First-principles data

crystal & symmetry & system & theory & remark & result & experiment \\
\hline
2H β-GaSe & - & uniaxially strained by +1% along [0001] & r2SCAN+D3(BJ) & - & onset of the high-absorption region (α ≥ 10/μm) 3.164 eV; reflectance at 589 nm 24.46 %; RI at 589 nm 2.956; extinction coefficient at 589 nm 0.048; RI at 193 nm 1.859; extinction coefficient at 193 nm 2.015 & unstrained GaSe (phase not stated): refractive index 2.94 (at 589 nm) \\
epsilon-InSe & P-6m2 & neutral Se vacancy, site 2g at 0 0 0.34, Se-rich & r2SCAN+rVV10 & - & formation energy of the unrelaxed defect 3.05 eV; change in total magnetic moment 0.0 μ_B & - \\
alpha-AgGaO$_2$ & - & point defect Sc$_\text{Ga}$, 1-in-7 replacement & TASK & - & computed largest spacing between adjacent energy levels near the Fermi level 1.891 eV; computed energy of the lowest unoccupied state relative to the highest occupied state 1.891 eV & undoped AgGaO2 (α, delafossite, R-3m): band gap 2.38 eV \\
Sc5Ru4Pt & P4/mmm & - & DFT-r2SCAN & - & C$_{abs}$/V of a small sphere in water (400–700 nm) 16 μm²/μm³; C$_{abs}$/V of a small sphere in water (700–1350 nm) 8.3 μm²/μm³ & - \\
rhombohedral Si$_2$Te$_3$ & R-3m & using the Ge$_2$Te$_3$ cell parameters & rev-vdW-DF2 & - & computed energy band gap 0.0 eV & unstrained Si2Te3 (hexagonal, P-31c): band gap 1.89 eV \\
monoclinic Y$_2$Ag$_2$Te$_3$Se & Cm & - & HSE06 + spin-orbit coupling & - & intrinsic Seebeck coefficient along the direction of highest electrical conductivity at 900 K -173 μV K⁻¹; thermopower S at 600 K (undoped, direction of second-highest electrical conductivity) 276 μV K⁻¹; thermopower S at 900 K (undoped, direction of second-highest electrical conductivity) 174 μV K⁻¹; S (undoped, third-best conducting axis, 600 K) 836 μV K⁻¹; S (undoped, third-best conducting axis, 900 K) 556 μV K⁻¹ & - \\
GaPd$_{2}$Pr & Pnma & - & DFT-r2SCAN & - & hyperbolic spectral bandwidth Δ(ħω) 0.00 eV; average interband ε₂ between 800 and 2500 nm 35 & - \\
orthorhombic Li$_2$IBr·2H$_2$O & Pmm2 & - & r2SCAN+rVV10 & - & min. interlayer contact length 2.50 angstrom & - \\
ZrSi2O6 & C2/c & interstitial O & r2SCAN with HSE06 band edges & - & no. of unpaired e⁻ (charge +1) 1; no. of unpaired e⁻ (charge 0) 0.00; no. of unpaired e⁻ (charge -1) 1; no. of unpaired e⁻ (charge -2) 0.00 & - \\
rhombohedral Y$_2$MgGeO$_6$ & R-3 & - & DFT-r2SCAN & - & averaged Y self-IFC 207 N/m; averaged Mg self-IFC 214 N/m; averaged Ge self-IFC 469 N/m; averaged O self-IFC 217 N/m & - \\
C9H12OS5 & P-1 & - & r2SCAN+rVV10 shifted to the HSE06 gap & - & 589 nm refractive index along an indicatrix axis inclined at 57° to b 1.80; RI at 589 nm (vibration direction 23° from a) 2.05; 589 nm refractive index along an indicatrix axis inclined at 41° to b 2.26 & - \\
triclinic CsH$_3$P$_2$O$_7$·H$_2$O & P-1 & - & DFT-HSE06 & - & computed energy band gap 7.6 eV & - \\
monoclinic C$_4$H$_6$O$_7$Sr & P2$_1$ & - & r2SCAN+rVV10 & - & C44 14.6 GPa; C55 24.6 GPa; C66 10.3 GPa; C15 -1.6 GPa; C25 0.5 GPa; C35 7.5 GPa & - \\
B2 AgCd & - & - & DFT-r2SCAN & - & C11 92.2 GPa; C12 86.2 GPa; C44 50.7 GPa & - \\
tetragonal Ti$_5$MoCu$_2$ & I4/mmm & - & MACE-MPA-0 (machine-learned potential) & - & volume per atom 16 Å^3/atom & - \\
tetragonal Na$_2$HgSnSe$_4$ & I-4 & point defect In$_\text{Hg}$, 1-in-4 replacement & DFT-HSE06 & - & energy of substitution 0.1 eV & - \\
triclinic Ag$_2$Pd(SO$_4$)$_2$ & P-1 & - & DFT-r2SCAN & - & bulk elastic modulus 41 GPa & - \\
monoclinic Y$_2$Br$_3$ & C2/m & - & r2SCAN+rVV10 shifted to the HSE06 gap & - & long-wavelength refractive index 2.73; clamped-ion dielectric permittivity ε(∞) 7.48; RI at 589 nm 3.09; birefringence Δn at long wavelengths 0.243; birefringence at 589 nm 2.264; direct absorption onset at α = 1 μm⁻¹ 1.29 eV & - \\
tetragonal RbCd$_4$P$_2$As & P4/mmm & - & DFT-PBEsol & doubtful: the gap is so narrow that the bands may be inverted & orientationally averaged effective hole mass (harmonic average) 0.090 m₀ & - \\
tetragonal CaMnPdGe$_2$ & I-4m2 & - & DFT-r2SCAN & - & C11 142 GPa; C12 45.7 GPa; C13 60.9 GPa; C33 160 GPa; C44 51.8 GPa; C66 41.7 GPa & - \\
orthorhombic SmCoC$_2$ & Amm2 & - & DFT-r2SCAN & - & lightness in the CIE L*a*b* color space 66; a* -2; colour coordinate b* -6; C*$_{ab}$ 6 & - \\
orthorhombic CsAlGeSe$_3$ & Cmcm & - & r2SCAN + spin-orbit coupling & - & valence-band spin splitting 0.00 meV; VB spin-splitting coefficient α 0.00 eV Å; spin splitting Δ$_{CB}$ 0.00 meV; conduction-band spin-splitting constant α 0.00 eV Å & - \\
tetragonal Sr$_3$Fe$_2$O$_5$Cl$_2$ & I4/mmm & - & r2SCAN+U & - & basal-plane hole effective mass 0.70 m₀ & - \\
double perovskite Cs$_2$BiCuCl$_6$ & - & - & r2SCAN+rVV10 shifted to the HSE06 gap & - & optical absorption coefficient for vertical transitions at a wavelength of 589 nm 0.00 per μm; maximum theoretical PV efficiency for a 0.5-micrometer-thick absorber (direct absorption only) 1.7 % & - \\